Computed values

| crystal | symmetry | theory | magnetic moment [μ_B/atom] |
|---|---|---|---|
| AuMn2NiSb2 | R3m, rhombohedral | GGA-PBE | 1.49 |
| 1T-germanium disulfide | P-3m1, trigonal | r²SCAN+D4 | 0.00 |
| AsSbTe4 | P2_1, monoclinic | r²SCAN+rVV10 | 0.00 |
| CaHfTa2O8 | P2 | r²SCAN | 0.00 |
| Ge5IrLi10O18 | C2, monoclinic | r²SCAN | 0.00 |
| Co3Fe2Sc | P4/mmm, tetragonal | r²SCAN | 1.67 |
| lithium thioantimonite (Li3SbS3) | R3m, rhombohedral | r²SCAN+rVV10 | 0.00 |
| C4RhSc2U | Immm, orthorhombic | r²SCAN | 0.00 |